DFT results

* cubic perovskite sodium niobate: DFT-r2SCAN unit cell volume 61.55 Å³, number of atoms in the cell 5
* Cu2SiS3 (space group Cmc21): DFT-PBEsol unit-cell volume 409.4 Å³, number of formula units Z 4, volume per atom 17.06 Å³
* wurtzite CdS (space group P63mc): DFT-PBEsol unit cell volume (4 atoms) 99.27 Å³
* AgPdTe2 (space group Pmma): DFT-r2SCAN unit cell volume (Z = 2) 187.9 Å³, volume per atom 23.49 Å³